Computed values

compound  symmetry  method  net spin magnetization [T]
Pd5Ni3  Cmmm  r²SCAN + spin-orbit coupling  0.47
V3P2  P4/m  r²SCAN + spin-orbit coupling  0.16